Simulation summary

- denningite-type MnTe$_{2}$O$_{5}$: harmonic phonons (r2SCAN+U, with PBEsol+U's Born charges) r2SCAN+U vibrational entropy S$_{vib}$ at 298 K 188.8 J/(mol K), phonon heat capacity at 298 K in the harmonic approximation (r2SCAN+U) 157.6 J/(mol K), lowest phonon frequency at cell-doubling wave vectors (r2SCAN+U, negative if imaginary) 23 cm-1, ratio of upper to lower edge of the lowest phonon band gap (r2SCAN+U, 1 if no gap) 1.15, r2SCAN+U maximum zone-center phonon frequency without the nonanalytic correction 769 cm-1, imaginary soft-mode frequency from r2SCAN with a Hubbard U correction (most negative value, 0 if none) 0 cm-1
- Ti$_{4}$O$_{5}$ (No. 87): harmonic phonons (r2SCAN+U, with PBEsol+U's Born charges) r2SCAN+U vibrational entropy S$_{vib}$ at 298 K 147.6 J/(mol K), phonon heat capacity at 298 K in the harmonic approximation (r2SCAN+U) 172.8 J/(mol K), lowest phonon frequency at cell-doubling wave vectors (r2SCAN+U, negative if imaginary) 105 cm-1, ratio of upper to lower edge of the lowest phonon band gap (r2SCAN+U, 1 if no gap) 1.05, r2SCAN+U maximum zone-center phonon frequency without the nonanalytic correction 581 cm-1, imaginary soft-mode frequency from r2SCAN with a Hubbard U correction (most negative value, 0 if none) 0 cm-1
- LiCuO2 (Fd-3m): harmonic phonons (r2SCAN+U+rVV10, with PBEsol+U's Born charges) r2SCAN+U vibrational entropy S$_{vib}$ at 298 K 62.0 J/(mol K), phonon heat capacity at 298 K in the harmonic approximation (r2SCAN+U) 76.4 J/(mol K), lowest phonon frequency at cell-doubling wave vectors (r2SCAN+U, negative if imaginary) 113 cm-1, ratio of upper to lower edge of the lowest phonon band gap (r2SCAN+U, 1 if no gap) 1, r2SCAN+U maximum zone-center phonon frequency without the nonanalytic correction 547 cm-1, imaginary soft-mode frequency from r2SCAN with a Hubbard U correction (most negative value, 0 if none) 0 cm-1
- Mn$_{3}$Fe$_{2}$Ge$_{3}$O$_{12}$ garnet: harmonic phonons (r2SCAN+U, with PBEsol+U's Born charges) r2SCAN+U vibrational entropy S$_{vib}$ at 298 K 402 J/(mol K), phonon heat capacity at 298 K in the harmonic approximation (r2SCAN+U) 380 J/(mol K), lowest phonon frequency at cell-doubling wave vectors (r2SCAN+U, negative if imaginary) 45 cm-1, ratio of upper to lower edge of the lowest phonon band gap (r2SCAN+U, 1 if no gap) 1.22, r2SCAN+U maximum zone-center phonon frequency without the nonanalytic correction 835 cm-1, imaginary soft-mode frequency from r2SCAN with a Hubbard U correction (most negative value, 0 if none) 0 cm-1
- FeSb(P$_{2}$O$_{7}$)$_{2}$ (No. 33): harmonic phonons (r2SCAN+U, with PBEsol+U's Born charges) r2SCAN+U vibrational entropy S$_{vib}$ at 298 K 308 J/(mol K), phonon heat capacity at 298 K in the harmonic approximation (r2SCAN+U) 314 J/(mol K), lowest phonon frequency at cell-doubling wave vectors (r2SCAN+U, negative if imaginary) 37 cm-1, ratio of upper to lower edge of the lowest phonon band gap (r2SCAN+U, 1 if no gap) 1.03, r2SCAN+U maximum zone-center phonon frequency without the nonanalytic correction 1299 cm-1, imaginary soft-mode frequency from r2SCAN with a Hubbard U correction (most negative value, 0 if none) 0 cm-1
- Mn$_{3}$Al$_{2}$Ge$_{3}$O$_{12}$ (No. 230): harmonic phonons (r2SCAN+U, with PBEsol+U's Born charges) r2SCAN+U vibrational entropy S$_{vib}$ at 298 K 352 J/(mol K), phonon heat capacity at 298 K in the harmonic approximation (r2SCAN+U) 362 J/(mol K), lowest phonon frequency at cell-doubling wave vectors (r2SCAN+U, negative if imaginary) 89 cm-1, ratio of upper to lower edge of the lowest phonon band gap (r2SCAN+U, 1 if no gap) 1.14, r2SCAN+U maximum zone-center phonon frequency without the nonanalytic correction 873 cm-1, imaginary soft-mode frequency from r2SCAN with a Hubbard U correction (most negative value, 0 if none) 0 cm-1
- Ti$_{2}$WO$_{6}$ (No. 162): harmonic phonons (r2SCAN+U, with PBEsol+U's Born charges) r2SCAN+U vibrational entropy S$_{vib}$ at 298 K 153.0 J/(mol K), phonon heat capacity at 298 K in the harmonic approximation (r2SCAN+U) 168.3 J/(mol K), lowest phonon frequency at cell-doubling wave vectors (r2SCAN+U, negative if imaginary) 72 cm-1, ratio of upper to lower edge of the lowest phonon band gap (r2SCAN+U, 1 if no gap) 1, r2SCAN+U maximum zone-center phonon frequency without the nonanalytic correction 721 cm-1, imaginary soft-mode frequency from r2SCAN with a Hubbard U correction (most negative value, 0 if none) 0 cm-1
- Li7V2O6F3 (Cmcm): harmonic phonons (r2SCAN+U, with PBEsol+U's Born charges) r2SCAN+U vibrational entropy S$_{vib}$ at 298 K 284 J/(mol K), phonon heat capacity at 298 K in the harmonic approximation (r2SCAN+U) 335 J/(mol K), lowest phonon frequency at cell-doubling wave vectors (r2SCAN+U, negative if imaginary) 22 cm-1, ratio of upper to lower edge of the lowest phonon band gap (r2SCAN+U, 1 if no gap) 1, r2SCAN+U maximum zone-center phonon frequency without the nonanalytic correction 909 cm-1, imaginary soft-mode frequency from r2SCAN with a Hubbard U correction (most negative value, 0 if none) 0 cm-1